Simulation summary

LaMg5Ir2 (space group Immm) was studied in r²SCAN, where its mean net atomic charge of La from Bader analysis equals 1.47 e, its mean net atomic charge of Mg from Bader analysis equals 1.32 e and its mean net atomic charge of Ir from Bader analysis equals -4.04 e.
Within r²SCAN, Rh4Sn3Te (space group Pm) is found to have a mean net atomic charge of Rh from Bader analysis of -0.56 e, a mean net atomic charge of Sn from Bader analysis of 0.67 e and a mean net atomic charge of Te from Bader analysis of 0.21 e.
Within r2SCAN+rVV10, Au2InGeTe4 (space group I-4) is found to have a mean net atomic charge of Au from Bader analysis of -0.26 e, a mean net atomic charge of In from Bader analysis of 0.78 e, a mean net atomic charge of Ge from Bader analysis of 0.41 e and a mean net atomic charge of Te from Bader analysis of -0.17 e.
Within r²SCAN, CsSb2F7 (space group C2/c) is found to have a mean net atomic charge of Cs from Bader analysis of 0.95 e, a mean net atomic charge of Sb from Bader analysis of 2.23 e and a mean net atomic charge of F from Bader analysis of -0.77 e.
LiAgCuCl4 (space group Imma) was studied in r2SCAN+U, where its mean net atomic charge of Li from Bader analysis equals 0.91 e, its mean net atomic charge of Ag from Bader analysis equals 0.63 e, its mean net atomic charge of Cu from Bader analysis equals 1.03 e and its mean net atomic charge of Cl from Bader analysis equals -0.64 e.
belloite (Cu(OH)Cl) was studied in r2SCAN+U+rVV10, where its mean net atomic charge of Cu from Bader analysis equals 1.19 e, its mean net atomic charge of O from Bader analysis equals -1.17 e, its mean net atomic charge of H from Bader analysis equals 0.61 e and its mean net atomic charge of Cl from Bader analysis equals -0.63 e.
BaSb3 (space group C2/m) was studied in r2SCAN+rVV10, where its mean net atomic charge of Ba from Bader analysis equals 1.30 e and its mean net atomic charge of Sb from Bader analysis equals -0.43 e.
Within r2SCAN+U, Cs2AgCeCl6 (space group Fm-3m) is found to have a mean net atomic charge of Cs from Bader analysis of 0.90 e, a mean net atomic charge of Ag from Bader analysis of 0.65 e, a mean net atomic charge of Ce from Bader analysis of 2.05 e and a mean net atomic charge of Cl from Bader analysis of -0.75 e.
Within r2SCAN+rVV10, Rb4PbP2Se8 (space group Ibam) is found to have a mean net atomic charge of Rb from Bader analysis of 0.81 e, a mean net atomic charge of Pb from Bader analysis of 1.05 e, a mean net atomic charge of P from Bader analysis of 0.53 e and a mean net atomic charge of Se from Bader analysis of -0.67 e.
Within r²SCAN, RuRh6Ga (space group P4/mmm) is found to have a mean net atomic charge of Ru from Bader analysis of 0.27 e, a mean net atomic charge of Rh from Bader analysis of -0.15 e and a mean net atomic charge of Ga from Bader analysis of 0.66 e.
Within r²SCAN, LaFe2SiB (space group I4mm) is found to have a mean net atomic charge of La from Bader analysis of 1.44 e, a mean net atomic charge of Fe from Bader analysis of 0.05 e, a mean net atomic charge of Si from Bader analysis of -0.68 e and a mean net atomic charge of B from Bader analysis of -0.86 e.
C10H6CaN4O4 (space group I41/amd) was studied in r2SCAN+rVV10, where its mean net atomic charge of Ca from Bader analysis equals 1.66 e, its mean net atomic charge of C from Bader analysis equals 0.80 e, its mean net atomic charge of O from Bader analysis equals -1.28 e, its mean net atomic charge of N from Bader analysis equals -1.31 e and its mean net atomic charge of H from Bader analysis equals 0.11 e.
Within r²SCAN, La2CuAu3 (space group Pmm2) is found to have a mean net atomic charge of La from Bader analysis of 1.63 e, a mean net atomic charge of Cu from Bader analysis of -0.31 e and a mean net atomic charge of Au from Bader analysis of -0.99 e.
Within r²SCAN, V4Rh3Ir2 (space group C2/m) is found to have a mean net atomic charge of V from Bader analysis of 1.14 e, a mean net atomic charge of Rh from Bader analysis of -0.72 e and a mean net atomic charge of Ir from Bader analysis of -1.20 e.
SrRh2Ga5 (space group Immm) was studied in r²SCAN, where its mean net atomic charge of Sr from Bader analysis equals 1.38 e, its mean net atomic charge of Rh from Bader analysis equals -1.09 e and its mean net atomic charge of Ga from Bader analysis equals 0.16 e.
MnPdRhO6 (space group P-31c) was studied in r²SCAN, where its mean net atomic charge of Mn from Bader analysis equals 1.99 e, its mean net atomic charge of Pd from Bader analysis equals 1.54 e, its mean net atomic charge of Rh from Bader analysis equals 1.69 e and its mean net atomic charge of O from Bader analysis equals -0.87 e.
PtCuAu (space group I4mm) was studied in r²SCAN, where its mean net atomic charge of Pt from Bader analysis equals -0.27 e, its mean net atomic charge of Cu from Bader analysis equals 0.41 e and its mean net atomic charge of Au from Bader analysis equals -0.13 e.
Within r²SCAN, Mg6IrGa2 (space group P-62m) is found to have a mean net atomic charge of Mg from Bader analysis of 1.48 e, a mean net atomic charge of Ir from Bader analysis of -4.07 e and a mean net atomic charge of Ga from Bader analysis of -2.41 e.
C30H44N2O4 (space group P-1) was studied in r2SCAN+rVV10, where its mean net atomic charge of C from Bader analysis equals 0.16 e, its mean net atomic charge of H from Bader analysis equals 0.04 e, its mean net atomic charge of O from Bader analysis equals -1.19 e and its mean net atomic charge of N from Bader analysis equals -0.86 e.
Within r2SCAN+rVV10, Cs2NaRhBr6 (space group P-3m1) is found to have a mean net atomic charge of Cs from Bader analysis of 0.86 e, a mean net atomic charge of Na from Bader analysis of 0.86 e, a mean net atomic charge of Rh from Bader analysis of 0.72 e and a mean net atomic charge of Br from Bader analysis of -0.55 e.
Within r²SCAN, La3Cu2Zn2P4 (space group P-3m1) is found to have a mean net atomic charge of La from Bader analysis of 1.49 e, a mean net atomic charge of Cu from Bader analysis of -0.25 e, a mean net atomic charge of Zn from Bader analysis of 0.60 e and a mean net atomic charge of P from Bader analysis of -1.29 e.
Sr3Rh4Ga4 (space group I-43m) was studied in r²SCAN, where its mean net atomic charge of Sr from Bader analysis equals 1.36 e, its mean net atomic charge of Rh from Bader analysis equals -0.94 e and its mean net atomic charge of Ga from Bader analysis equals -0.08 e.
LiSc2Mg5 (space group I4/mmm) was studied in r²SCAN, where its mean net atomic charge of Li from Bader analysis equals 0.84 e, its mean net atomic charge of Sc from Bader analysis equals 0.81 e and its mean net atomic charge of Mg from Bader analysis equals -0.49 e.
Within r²SCAN, La5Au2Zn (space group I4/mcm) is found to have a mean net atomic charge of La from Bader analysis of 1.05 e, a mean net atomic charge of Au from Bader analysis of -1.84 e and a mean net atomic charge of Zn from Bader analysis of -1.56 e.
Fe2NiB (space group I-4) was studied in r²SCAN, where its mean net atomic charge of Fe from Bader analysis equals 0.43 e, its mean net atomic charge of Ni from Bader analysis equals -0.15 e and its mean net atomic charge of B from Bader analysis equals -0.70 e.
C16H14O4S (space group P-1) was studied in r2SCAN+rVV10, where its mean net atomic charge of C from Bader analysis equals 0.19 e, its mean net atomic charge of H from Bader analysis equals 0.10 e, its mean net atomic charge of O from Bader analysis equals -1.20 e and its mean net atomic charge of S from Bader analysis equals 0.32 e.
Within r²SCAN, Mg7Ag (space group I4/mmm) is found to have a mean net atomic charge of Mg from Bader analysis of 0.54 e and a mean net atomic charge of Ag from Bader analysis of -3.75 e.
Within r²SCAN, UCu5Sn (space group P63/mmc) is found to have a mean net atomic charge of U from Bader analysis of 1.46 e, a mean net atomic charge of Cu from Bader analysis of -0.26 e and a mean net atomic charge of Sn from Bader analysis of -0.17 e.
Sc3OsC4 (space group C2/m) was studied in r²SCAN, where its mean net atomic charge of Sc from Bader analysis equals 1.68 e, its mean net atomic charge of Os from Bader analysis equals -0.15 e and its mean net atomic charge of C from Bader analysis equals -1.22 e.
Tl2PdI2Br4 (space group C2/m) was studied in r2SCAN+rVV10, where its mean net atomic charge of Tl from Bader analysis equals 0.70 e, its mean net atomic charge of Pd from Bader analysis equals 0.55 e, its mean net atomic charge of I from Bader analysis equals -0.18 e and its mean net atomic charge of Br from Bader analysis equals -0.40 e.
ThMn2Ge2 (space group I4/mmm) was studied in r²SCAN, where its mean net atomic charge of Th from Bader analysis equals 1.66 e, its mean net atomic charge of Mn from Bader analysis equals 0.40 e and its mean net atomic charge of Ge from Bader analysis equals -1.23 e.
Within r2SCAN+rVV10, K3Tb2ErS6 (space group C2/m) is found to have a mean net atomic charge of K from Bader analysis of 0.80 e, a mean net atomic charge of Tb from Bader analysis of 1.96 e, a mean net atomic charge of Er from Bader analysis of 1.98 e and a mean net atomic charge of S from Bader analysis of -1.38 e.